BaIr$_2$BAs (space group I4mm) was studied in r2SCAN, where its E$_{hull}$ equals 9 meV/atom, its cohesive energy (E$_{coh}$) equals 5.75 eV per atom, its total DOS at the Fermi energy equals 0.27 per eV per atom, its bare electronic specific heat coefficient γ equals 3.15 mJ/(mol K²), its mass density equals 10.39 g/cm3 and its formation energy per atom including spin-orbit coupling equals -0.659 eV per atom.

Within PBEsol+DMFT, NbPS (space group Immm) is found to have a Sommerfeld coefficient γ of 3.816 mJ/(mol K²).

Within r2SCAN, Ba$_6$SrMg$_5$ (space group Immm) is found to have an E$_{hull}$ of 50 meV/atom, a cohesive energy (E$_{coh}$) of 1.90 eV per atom, a total DOS at the Fermi energy of 0.95 per eV per atom, a bare electronic specific heat coefficient γ of 27.0 mJ/(mol K²) and a mass density of 3.21 g/cm3.

Mg$_6$PtBi$_2$ (space group P$\bar{6}$2m) was studied in r2SCAN, where its E$_{hull}$ equals 21 meV/atom, its cohesive energy (E$_{coh}$) equals 2.71 eV per atom, its total DOS at the Fermi energy equals 0.45 per eV per atom, its bare electronic specific heat coefficient γ equals 9.54 mJ/(mol K²), its mass density equals 6.10 g/cm3 and its formation energy per atom including spin-orbit coupling equals -0.422 eV per atom.

CoNiCu$_3$ (space group R$\bar{3}$m) (double counting: fixed, bands: pbesol, kelvin: 600) was studied in PBEsol+DMFT at 600 K with a fixed double counting, where its magnetic-ion character at the poorer band edge in DMFT, set to 0 if gapless or if a wide band determines the gap equals 0.00 % and its electronic heat capacity coefficient by DMFT equals 35 mJ/(mol K²).

CoTi$_2$S$_4$ (space group Fd$\bar{3}$m) was studied in r2SCAN, where its E$_{hull}$ equals 30 meV/atom, its cohesive energy (E$_{coh}$) equals 5.01 eV per atom, its total DOS at the Fermi energy equals 0.42 per eV per atom, its bare electronic specific heat coefficient γ equals 6.93 mJ/(mol K²) and its mass density equals 3.72 g/cm3.

Within PBEsol+DMFT, HfTiInAl (space group I4/mmm) is found to have a Sommerfeld coefficient γ of 7.556 mJ/(mol K²).

monoclinic PtVSe4 (space group C2/m) (lattice parameters set to MnPtSe4 values) was studied in PBEsol+DMFT, where its Sommerfeld coefficient γ equals 44.064 mJ/(mol K²).

TbCo2Si2 (space group I4/mmm, no. 139) was studied in r2SCAN, where its E$_{hull}$ equals 0.0 meV/atom, its total DOS at the Fermi energy equals 0.44 per eV per atom, its bare electronic specific heat coefficient γ equals 5.15 mJ/(mol K²) and its mass density equals 7.64 g/cm3.

Within r2SCAN, Pt$_2$Sc$_2$O$_7$ (space group Fd$\bar{3}$m) is found to have a vibrational entropy at 50 K of 7 J/(mol K), a vibrational entropy at 100 K of 36 J/(mol K), a vibrational entropy at 200 K of 111 J/(mol K), a vibrational entropy at 298 K of 182 J/(mol K), a vibrational entropy at 600 K of 341 J/(mol K) and a vibrational entropy at 1000 K of 473 J/(mol K).

As measured, Ce3Al (P63/mmc) has a Sommerfeld coefficient of 255.2 mJ/(mol K²) (α, Ni3Sn type, high-temperature value, above magnetic order, specific heat) and a density of 6.342 g/cm³ (hexagonal, X-ray density). Within r2SCAN, Ce3Al (space group P63/mmc) is found to have an E$_{hull}$ of 17 meV/atom, a cohesive energy (E$_{coh}$) of 4.09 eV per atom, a total DOS at the Fermi energy of 1.79 per eV per atom, a bare electronic specific heat coefficient γ of 16.84 mJ/(mol K²) and a mass density of 7.03 g/cm3.

In experiments on Co (hex, P63/mmc), the Sommerfeld coefficient is 4.7 mJ/(mol K²). Within PBEsol+DMFT, fcc Co is found to have a Sommerfeld coefficient γ of 10.84 mJ/(mol K²).

SrCaGaGe (space group Amm2) was studied in r2SCAN, where its E$_{hull}$ equals 32 meV/atom, its cohesive energy (E$_{coh}$) equals 3.31 eV per atom, its total DOS at the Fermi energy equals 0.28 per eV per atom, its bare electronic specific heat coefficient γ equals 2.64 mJ/(mol K²) and its mass density equals 4.05 g/cm3.

HfRhCoGa (space group F$\bar{4}$3m) (strained +2.4% in shear between [110] and [001]) was studied in PBEsol+DMFT, where its Sommerfeld coefficient γ equals 20.908 mJ/(mol K²).

Mg2Mn12P7 (space group P-6) was studied in r2SCAN, where its E$_{hull}$ equals 30 meV/atom, its cohesive energy (E$_{coh}$) equals 3.69 eV per atom, its total DOS at the Fermi energy equals 0.31 per eV per atom, its bare electronic specific heat coefficient γ equals 15.3 mJ/(mol K²) and its mass density equals 5.50 g/cm3.

Within r2SCAN, Zr$_2$TaAl (space group P4/mmm) is found to have an E$_{hull}$ of 125 meV/atom, a cohesive energy (E$_{coh}$) of 5.91 eV per atom, a total DOS at the Fermi energy of 1.01 per eV per atom, a bare electronic specific heat coefficient γ of 9.56 mJ/(mol K²), a mass density of 8.12 g/cm3 and a formation energy per atom including spin-orbit coupling of -0.180 eV per atom.

KMg$_4$Mn$_6$O$_{15}$ (space group Im$\bar{3}$m) was studied in r2SCAN+U, where its E$_{hull}$ equals 0.0 meV/atom, its total DOS at the Fermi energy equals 0.04 per eV per atom, its bare electronic specific heat coefficient γ equals 2.9 mJ/(mol K²) and its mass density equals 4.14 g/cm3.

CaSc$_2$Au$_4$In (space group R$\bar{3}$m) was studied in r2SCAN, where its E$_{hull}$ equals 106 meV/atom, its cohesive energy (E$_{coh}$) equals 4.01 eV per atom, its total DOS at the Fermi energy equals 0.36 per eV per atom, its bare electronic specific heat coefficient γ equals 6.72 mJ/(mol K²), its mass density equals 10.6 g/cm3 and its formation energy per atom including spin-orbit coupling equals -0.747 eV per atom.

Within r2SCAN+U, ScGaCr$_2$O$_6$ (space group R3) is found to have a vibrational entropy at 50 K of 3 J/(mol K), a vibrational entropy at 100 K of 23 J/(mol K), a vibrational entropy at 200 K of 86 J/(mol K), a vibrational entropy at 298 K of 150 J/(mol K), a vibrational entropy at 600 K of 296 J/(mol K) and a vibrational entropy at 1000 K of 417 J/(mol K).

WNiIr$_2$ (space group I4/mmm) was studied in r2SCAN, where its E$_{hull}$ equals 48 meV/atom, its cohesive energy (E$_{coh}$) equals 6.97 eV per atom, its total DOS at the Fermi energy equals 0.84 per eV per atom, its bare electronic specific heat coefficient γ equals 7.88 mJ/(mol K²), its mass density equals 18.99 g/cm3 and its formation energy per atom including spin-orbit coupling equals -0.251 eV per atom.

Ti$_2$MnIr$_2$CuGa$_2$ (space group P$\bar{4}$m2) was studied in r2SCAN, where its E$_{hull}$ equals 54 meV/atom, its cohesive energy (E$_{coh}$) equals 5.17 eV per atom, its total DOS at the Fermi energy equals 0.29 per eV per atom, its bare electronic specific heat coefficient γ equals 5.52 mJ/(mol K²), its mass density equals 10.87 g/cm3 and its formation energy per atom including spin-orbit coupling equals -0.611 eV per atom.

Within PBEsol+DMFT, Ni$_3$Te$_4$ (space group R$\bar{3}$m) is found to have a Sommerfeld coefficient γ of 15.848 mJ/(mol K²).

Within r2SCAN, La$_5$Rh$_2$Bi (space group I4/mcm) is found to have an E$_{hull}$ of 40 meV/atom, a cohesive energy (E$_{coh}$) of 4.87 eV per atom, a total DOS at the Fermi energy of 0.74 per eV per atom, a bare electronic specific heat coefficient γ of 14.00 mJ/(mol K²), a mass density of 7.77 g/cm3 and a formation energy per atom including spin-orbit coupling of -0.757 eV per atom.

Within PBEsol+DMFT, ZrNiGe (space group Pnma) ([010] axis strained uniaxially by -1%) is found to have a Sommerfeld coefficient γ of 1.611 mJ/(mol K²).